DFT results

Q: What does DFT (PBEsol) give for TiTa5 [C2/m]?
A: The unit-cell volume (12 atoms) is 209.5 Å³.

Q: What does r2SCAN meta-GGA give for MgLaSi2 [I41/amd, tetragonal]?
A: The unit-cell volume is 693.2 Å³, the number of formula units Z is 8 and the volume per atom is 21.66 Å³.